Ag2HgSeBr2 [Cmc21]; r²SCAN + SOC; spin-orbit-induced spin splitting in the valence band: 52 meV; spin-orbit-induced spin splitting in the conduction band: 0.00 meV
Y3AgAu [Cmcm]; r2SCAN; DOS at E_F: 0.54 per eV per atom